{"formula": "VMg2BiO6", "sg": "Pnma, #62", "xc": "LDA", "remark": "of the electrons alone, at long wavelengths", "refractive index n": 2.04, "refractive index anisotropy (Δn)": 0.140}
{"formula": "Ag2HgSiSe2S2", "sg": "C2", "case": "electrons", "xc": "r2SCAN+SOC", "remark": "The undoped crystal's own electrons and holes change the coefficient by 10 μV/K or more up to 10¹⁸ per cm³ at 900 K, and the second set's often at heavier doping and lower temperature too. Those values hang on the gap, and on giving electrons and holes the same relaxation time. r2SCAN usually makes a gap too narrow. HSE06 gives these bands a gap of 1.25 eV", "peak τ-scaled power factor σS²/τ at room temperature [×10¹⁰ W/(m K² s)]": 2.7, "peak τ-scaled power factor σS²/τ at 600 K [×10¹⁰ W/(m K² s)]": 11, "peak τ-scaled power factor σS²/τ at 900 K [×10¹⁰ W/(m K² s)]": 22}